{"compound": "Zn4Te3Se", "space_group": "P-43m", "system": "Se migration by the interstitial mechanism, path: the easiest", "method": "r2SCAN+rVV10 on a learned potential's paths", "E_m [eV]": 0.78}
{"compound": "Zr3N4", "space_group": "Pnma, orthorhombic", "system": "nitrogen diffusion via vacancies, ion charge: -3, path: the easiest", "method": "HSE06 on a learned potential's paths", "E_m [eV]": 1.56}
{"compound": "ordered zinc-blende Si0.5Ge0.5", "space_group": "F-43m, cubic", "system": "boron hopping between interstitial positions, q = -1", "method": "HSE06 hybrid DFT", "E_mig for 3D diffusion [eV]": 0.80}
{"compound": "Si3N4", "space_group": "P63/m", "system": "Sb migration by the interstitial mechanism, β-phase, charge +1", "method": "HSE06 hybrid DFT", "E_m along [0 0 1] [eV]": 0.10}
{"compound": "AlAs", "system": "zirconium hopping between interstitial positions, q = +1, unpaired electrons: 3", "method": "HSE06 hybrid DFT", "remark": "If the spin changes on the way, to 1 unpaired electrons, the barrier in r2SCAN could be as low as 1.82 eV", "E_mig for 3D diffusion [eV]": 2.34}
{"compound": "Sr2Ag2SeSF2", "space_group": "P4mm", "system": "Ag migration by the vacancy mechanism, charge: 1, path: the easiest", "method": "r2SCAN on a learned potential's paths", "E_m [eV]": 0.07}
{"compound": "ordered GaAs0.875P0.125", "space_group": "F-43m, cubic", "system": "gallium diffusion via vacancies, ion charge: 3, path: the easiest", "method": "HSE06 on a learned potential's paths", "E_m [eV]": 2.11}
{"compound": "ZnTe", "system": "zirconium hopping between interstitial positions, q = +1, unpaired electrons: 3", "method": "r2SCAN meta-GGA", "remark": "The search reached its limit of time before it had tried every likely hop, so a lower path is likelier than usual; If the spin changes on the way, to 1 unpaired electrons, the barrier in r2SCAN could be as low as 1.38 eV; this method missed its lab check", "barrier to long-range migration in 3D [eV]": 2.01}
{"compound": "bixbyite Sc2O3", "space_group": "Ia-3, cubic", "system": "titanium hopping between interstitial positions, q = +2, unpaired electrons: 2", "method": "HSE06 hybrid DFT", "E_mig for 3D diffusion [eV]": 2.06}
{"compound": "baddeleyite-type TaON", "system": "oxygen diffusion via vacancies, ion charge: -2, path: the easiest", "method": "HSE06 on a learned potential's paths", "E_m [eV]": 1.14}
{"compound": "zinc-blende BAs", "space_group": "F-43m, cubic", "system": "zirconium hopping between interstitial positions, q = 0", "method": "HSE06 hybrid DFT", "E_mig for 3D diffusion [eV]": 2.33}
{"compound": "SiC", "system": "Ca migration by the interstitial mechanism, 3C, charge +2", "method": "r2SCAN meta-GGA", "remark": "this method missed its lab check", "barrier to long-range migration in 3D [eV]": 1.53}